When Pt₅Cu (C2/m, No. 12) is calculated with SevenNet-l3i5 (machine-learned potential), the conventional cell volume is 182.5 Å³ and the number of atoms in the cell is 12. We ran HSE on Be₂Zn₂Se₃Te (R3m, No. 160) and found that its conventional cell volume (hexagonal axes) is 514.7 Å³ and its number of formula units Z is 3. We ran r²SCAN on Li3AgCl4 (R3m) and found that its conventional cell volume (hexagonal axes) is 519.4 Å³ and its number of formula units Z is 3. When Na₂NiCuAs₂ (P-6m2, No. 187) is calculated with HSE, the conventional cell volume (Z = 1) is 120.9 Å³ and the volume per atom is 20.15 Å³. When TaRhGe (Pnma) is calculated with GGA-PBEsol, the conventional cell volume (Z = 4) is 181.5 Å³. When BaCaPdO₃ (C2/m, No. 12) is calculated with r²SCAN, the conventional cell volume (Z = 4) is 365.8 Å³ and the volume per atom is 15.24 Å³. We ran r²SCAN on Nb₂AlC MAX phase (P6₃/mmc, No. 194) and found that its conventional cell volume (8 atoms) is 116.4 Å³. We ran r2SCANh on zinc blende aluminum monophosphide (F-43m, No. 216) and found that its conventional cell volume is 164.1 Å³ and its number of formula units Z is 4. We ran HSE on PdSn (P6₃/mmc, No. 194) and found that its conventional cell volume (4 atoms) is 80.14 Å³. We ran optB88-vdW on Ni₂P₂S₃Se₃ (R3, No. 146) and found that its conventional cell volume (hexagonal axes) is 615.0 Å³, its number of formula units Z is 3 and its volume per atom is 20.50 Å³. When MgB₂GeO₆ (R-3, No. 148) is calculated with PET-MAD-S 1.6 (machine-learned potential), the conventional cell volume (hexagonal axes) is 261.4 Å³ and the number of formula units Z is 3. When Ni₂In₃ (P-3m1, No. 164) is calculated with GGA-PBE, the conventional cell volume is 91.39 Å³ and the number of atoms in the cell is 5. We ran HSE03 on Ta₃GeC (Cmcm, No. 63) and found that its conventional cell volume is 289.9 Å³ and its number of formula units Z is 4. We ran r2SCAN+rVV10 on BaS·6H₂O (Pmm2, No. 25) and found that its conventional cell volume is 173.2 Å³ and its number of formula units Z is 1. We ran r2SCAN+U on Cu₃AsO₃ (I-43d, No. 220) and found that its conventional cell volume (Z = 16) is 1623 Å³. When Ti₇CN₆ (R-3m, No. 166) is calculated with PET-OMat-S (machine-learned potential), the conventional cell volume (hexagonal axes) is 407.5 Å³, the number of atoms in the cell is 42 and the volume per atom is 9.702 Å³. We ran PET-OMAD-S (machine-learned potential) on rock salt calcium monoselenide and found that its conventional cell volume (Z = 4) is 202.0 Å³ and its volume per atom is 25.25 Å³. We ran r²SCAN on reedmergnerite (NaSi₃BO₈) and found that its conventional cell volume is 294.3 Å³, its number of atoms in the cell is 26 and its volume per atom is 11.32 Å³. When Rh₂Te₃ (P6₃22, No. 182) is calculated with r²SCAN, the conventional cell volume (10 atoms) is 230.8 Å³. We ran GGA-PBEsol on Li₃CuF₆ (R3, No. 146) and found that its conventional cell volume (hexagonal axes, 30 atoms) is 288.7 Å³. We ran PET-MAD-S 1.6+D3(BJ) (machine-learned potential) on RbAsF₆ (rubidium hexafluoroarsenate(V)) (R-3, No. 148) and found that its conventional cell volume (hexagonal axes, Z = 3) is 350.8 Å³. We ran PET-OMAD-S (machine-learned potential) on NbVMo2B4 (Amm2) and found that its conventional cell volume is 161.7 Å³ and its number of formula units Z is 2. When Bi (Im-3m) is calculated with MACE-MPA-0 (machine-learned potential), the conventional cell volume (2 atoms) is 62.76 Å³. When Cd₄MgHgSe₄Te₂ (Pmm2, No. 25) is calculated with DFT-LDA, the conventional cell volume is 348.7 Å³, the number of atoms in the cell is 12 and the volume per atom is 29.06 Å³.